Calculated properties

Formula, Symmetry, Case, Method, Median free path of the heat carriers [nm], Median heat-carrier speed [km s⁻¹], Thermal-conductivity-weighted median phonon lifetime [ps]
ZnCaSrSbP, Cmc21, at 600 K, r2SCAN+rVV10, 11, 2.3, 4.9